Computed values

formula	space group	case	functional	remark	result
ordered W0.5Mo0.5Te2	Cmm2	-	r²SCAN and r²SCAN+rVV10	signs depend on the cell's orientation	r23 Pockels coefficient 0.69 pm/V; r33 Pockels coefficient 0.23 pm/V; r42 Pockels coefficient 0.22 pm/V; r13 Pockels coefficient -0.18 pm/V; r51 Pockels coefficient -0.16 pm/V
LiDyO2	Pnma	-	r²SCAN	-	rms atomic displacement of lithium per Cartesian direction at 298 K 0.115 Å; rms atomic displacement of dysprosium per Cartesian direction at 298 K 0.066 Å; rms atomic displacement of oxygen per Cartesian direction at 298 K 0.078 Å
KCdInBr6	P-31c	-	r²SCAN+rVV10	-	principal EFG component V_zz at the In site -0.37 ×10²¹ V/m²; η of the EFG at In 0.00; absolute value of eQV_zz/h at the indium nucleus 6.92 MHz; highest NQR transition frequency for In 1.15 MHz; principal EFG component V_zz at the Br site -21.9 ×10²¹ V/m²; η of the EFG at Br 0.85
Co2GeTe5	P63/mmc	-	r²SCAN+rVV10	-	E_form 0.0 eV/atom
Rb2PtHgH6	P-3m1	-	r²SCAN+rVV10	-	E_hull 104 meV atom⁻¹; cohesive energy (E_coh) 2.57 eV/atom; ρ_calc 4.41 g/cm^3; SOC-corrected formation energy -0.311 eV/atom
MnSbSe2Br	Pnma	-	r²SCAN	-	mean atomic spin moment of manganese including its induced spin density 4.93 μB
cubic BaCl2	Fm-3m	holes	HSE06 + SOC	-	S (600 K, doping 1e+18 cm⁻³) 835 μV K⁻¹; S (600 K, doping 1e+19 cm⁻³) 637 μV K⁻¹; S (600 K, doping 1e+20 cm⁻³) 439 μV K⁻¹; S (600 K, doping 1e+21 cm⁻³) 248 μV K⁻¹
InTiF4	C2/c	-	r²SCAN+U	-	elastic constant C44 44.4 GPa; elastic constant C55 20.4 GPa; elastic constant C66 21.2 GPa; elastic constant C15 3.4 GPa; elastic constant C25 -2.2 GPa; elastic constant C35 -9.6 GPa
La2InFeO6	R-3	-	HSE	not the ground state	lowest optical-branch frequency at the BZ center (negative for an imaginary mode) 16.27 cm^-1
SrCaAsBr	R3m	-	r²SCAN+rVV10	-	effective hole mass parallel to the ab plane 1.8 m_e; hole effective mass along [001] 3.3 m_e
C11H18N2O2	P-1	-	r²SCAN+rVV10	-	elastic constant C45 1.6 GPa; elastic constant C46 0.0 GPa; elastic constant C56 -2.1 GPa
AgHgAlGaO4	P3m1	1 + 1 superlattice	HSE	-	theoretical band gap E_g 0.0 eV